Simulation summary

Task: estimate the r2SCAN+U result for Co3MnF12 (C2/c).
Answer: unit cell volume 767.4 Å³ and number of formula units Z 4

Task: estimate the GGA-PBE result for BaF2 (Cmcm).
Answer: cell volume 227.8 Å³, number of formula units Z 4 and volume per atom 18.98 Å³

Q: What does SevenNet-0 (machine-learned potential) give for CoRu$_{3}$Mo$_{2}$ (Cm)?
A: The volume of the conventional unit cell is 168.5 Å³ and the number of atoms in the cell is 12.

Q: What does r2SCAN+rVV10 give for BiVO4 (Pbcn)?
A: The unit cell volume is 314.2 Å³, the number of formula units Z is 4 and the volume per atom is 13.09 Å³.